Calculated properties

Co6In2CN (Fm-3m) | GGA-PBEsol | cell volume (40 atoms): 435.7 Å³ | volume per atom: 10.89 Å³
SiGeO4 (I4_1md) | PET-OMAD-S (machine-learned potential) | cell volume: 207.1 Å³ | number of atoms in the cell: 24 | volume per atom: 8.629 Å³
MnFeSSe (Pmm2) | rVV10 (remark: doubtful) | cell volume (Z = 1): 71.47 Å³
Cd3HgTl4Cl4 (I-42m) | GGA-PBEsol | cell volume: 668.4 Å³ | number of formula units Z: 2
CuAu3S2 (C2/c) | r²SCAN | cell volume: 1072 Å³ | number of formula units Z: 8
Rb3LaCl6 (R-3) | HSE | cell volume (hexagonal axes, Z = 3): 1171 Å³
BaMg3Ag2 (Cmcm) | r²SCAN | cell volume (24 atoms): 634.1 Å³
CdSnGeBr6 (P-31c) | r2SCAN+rVV10 | cell volume: 553.7 Å³ | number of atoms in the cell: 18
Cd3HgS3Se (Amm2) | r2SCAN0 | cell volume (16 atoms): 416.8 Å³ | volume per atom: 26.05 Å³
PbSnPAs (R3m) | PBE+D3(BJ) | cell volume (hexagonal axes, 12 atoms): 388.2 Å³ | volume per atom: 32.35 Å³
InAl4Sb5 (Cm) | r2SCAN+rVV10+SOC | cell volume: 603.2 Å³ | number of atoms in the cell: 20
TaGa2Al (I4/mmm) | r2SCAN+SOC | cell volume (8 atoms): 123.7 Å³